First-principles data

Fr$_3$Fe$_2$Cl$_9$ in #194 by r2SCAN+U+rVV10 => E$_{form}$ -1.67 eV per atom
Hf4SbAs2P in P-6m2 by r2SCAN meta-GGA => G-modulus 70.9 GPa, E 180 GPa, transverse contraction ratio 0.27, density ρ 10.4 g/cm^3, bulk modulus of elasticity 131 GPa, Ranganathan–Ostoja-Starzewski anisotropy index 1.0
MgGa$_2$SnO$_6$ in #146 by r2SCAN meta-GGA => average QTAIM atomic volume of Mg 4.7 Å^3, average QTAIM atomic volume of Ga 7.3 Å^3, average QTAIM atomic volume of Sn 9.9 Å^3, average QTAIM atomic volume of O 12.5 Å^3
Pd$_6$GeAs$_2$ in #189 by r2SCAN meta-GGA => principal EFG component V$_{zz}$ at the Ge site -1.88 ×10²¹ V/m², η$_Q$(Ge) 0.00, absolute value of the nuclear quadrupole coupling constant of germanium 8.92 MHz, highest NQR transition frequency for Ge 1.49 MHz, principal EFG component V$_{zz}$ at the As site 5.66 ×10²¹ V/m², η$_Q$(As) 0.00
B20 CoGe by DFT (PBEsol) => mean atomic volume 12.0 Å³ per atom
Co$_3$(C$_2$O$_4$)(SeO$_3$)$_2$ in #12, calculated at 600 K by r2SCAN+U => lattice contribution to the thermal conductivity parallel to a 2.5 W/m-K, lattice thermal conductivity along [010] 2.0 W/m-K, lattice thermal conductivity along [001] 1.3 W/m-K
AuSeO$_3$ in #2 by r2SCAN+rVV10 => bulk modulus K 32 GPa
RbSmSe2 in R-3m, electrons by HSE06 hybrid DFT => maximum PF/τ at 300 K 12 ×10¹⁰ W/(m K² s), maximum PF/τ at 600 K 33 ×10¹⁰ W/(m K² s), maximum PF/τ at 900 K 59 ×10¹⁰ W/(m K² s)
MoPd6Pt in Amm2 by r2SCAN meta-GGA => magnitude of m$_s$(Mo) with SOC 0.37 Bohr magnetons, net spin moment with SOC 0.53 μB per formula unit
Nb$_3$Co$_3$N in #227 by r2SCAN meta-GGA => saturation magnetisation μ_0M_s 0.62 T, spin polarisation at the Fermi level 9 %
TbSF in #129, Zr replacing Tb by HSE06 hybrid DFT (remark: further charges may be stable; 4f levels left out) => (+/0) charge transition level above the VBM 2.15 eV, (+/0) charge transition level below the CBM 0.02 eV
Ba$_3$P$_2$S$_8$ in #166 by HSE06 hybrid DFT => theoretical minimum direct band gap 2.759 eV
YbVO3 in P-1 by r2SCAN+U => imaginary part of the dielectric constant due to interband transitions at 3 eV 0.92, imaginary part of the dielectric constant due to interband transitions at 5 eV 2.5
rhombohedral AlF$_3$(10$\bar{1}$1) with an α2-Ti$_3$Al(0001) overlayer by r2SCAN+rVV10 with HSE06 band edges (remark: this method failed a lab check: a barrier's change between two metals on one substrate) => electron barrier height 2.90 eV, hole barrier height 7.84 eV
KAg$_2$YBr$_6$ in #146 by r2SCAN+rVV10 => m$_n$* parallel to the (001) plane 0.39 mₑ, effective mass of electrons along the crystallographic c axis 0.38 mₑ
ScWN$_3$ in #161, conduction-band electrons by r2SCAN + SOC => thermoelectric power (TEP) at 900 K with doping of 1e+18 per cubic centimetre -715 μV K⁻¹, thermoelectric power (TEP) at 900 K with doping of 1e+19 per cubic centimetre -517 μV K⁻¹, thermoelectric power (TEP) at 900 K with doping of 1e+20 per cubic centimetre -323 μV K⁻¹, thermoelectric power (TEP) at 900 K with doping of 1e+21 per cubic centimetre -156 μV K⁻¹
KAlH$_4$P$_4$O$_{14}$ in #2, neutral O-site vacancy, O-rich chemical potentials, position 2i, (x, y, z) = (0.31, 0.78, 0.34) by r2SCAN+rVV10 => E$_f$ (unrelaxed) 6.11 eV, variation of the total magnetic moment 0.0 Bohr magnetons
Co3Al in Fm-3m by r2SCAN meta-GGA => net spin moment 1.23 μB per atom
In$_2$AlVO$_6$ in #146, calculated at 600 K by r2SCAN+U => frequency below which phonons contribute 50% of κ$_L$ 70 cm-1, frequency below which phonons contribute 90% of κ$_L$ 156 cm-1
amorphous Sb12Ge11As6Te71 by r2SCAN+rVV10 (remark: a learned potential made the glass; this method failed its lab check; its conductivities tend to be low) => AF thermal conductivity at 100 K 0.140 W/m-K, AF thermal conductivity at 150 K 0.145 W/m-K, AF thermal conductivity at 200 K 0.147 W/m-K, AF thermal conductivity at 250 K 0.147 W/m-K, AF thermal conductivity at 400 K 0.148 W/m-K, AF thermal conductivity at 500 K 0.149 W/m-K
Ni$_6$As in #123 by r2SCAN meta-GGA => plasma frequency 3.52 eV, rms band velocity at the Fermi level 2.08 ×10⁵ m/s, product of resistivity and mean free path 10.7 ×10⁻¹⁶ Ω m², smallest principal plasma frequency 3.47 eV, maximum plasma frequency 3.61 eV, ρλ along the most favorable axis 9.99 ×10⁻¹⁶ Ω m²
BaIn$_{11}$ in #141 by r2SCAN meta-GGA => ρλ along the worst axis 22.9 ×10⁻¹⁶ Ω m²
AgNp2I8 in C2/m by r2SCAN+rVV10 => net spin moment 0.64 μB per atom
La6CoIr2Pd in R3 by r2SCAN meta-GGA => theoretical band gap with SOC 0.00 eV